First-principles data

| Crystal | Symmetry | Theory | Result |
|---|---|---|---|
| CaAgSeCl | R-3m | HSE06+D3 | unit cell volume (hexagonal axes) 593.9 Å³; number of formula units Z 6; volume per atom 24.75 Å³ |
| CaPdO3 (calcium palladium oxide) | Cmcm, No. 63 | SevenNet-0+D3(BJ) (machine-learned potential) | unit cell volume 227.3 Å³; number of atoms in the cell 20 |
| MoIrGeSi | P4mm, No. 99 | DFT-PBEsol | unit cell volume 55.42 Å³; number of formula units Z 1 |
| Ca2OPo | P4/nmm, No. 129 | DFT-PBEsol | unit cell volume (8 atoms) 186.1 Å³ |
| Au3PSe4 | I-42m, No. 121 | SevenNet-0 (machine-learned potential) | unit cell volume (Z = 2) 405.4 Å³ |
| CrPCl | P-6m2 | DFT (LDA) | unit cell volume (6 atoms) 112.8 Å³ |
| Ta17Se4S3 | Pm | DFT-r2SCAN | unit cell volume 436.3 Å³; number of atoms in the cell 24; volume per atom 18.18 Å³ |
| GaVCSn | P3m1, No. 156 | DFT-PBE | unit cell volume (4 atoms) 70.37 Å³ |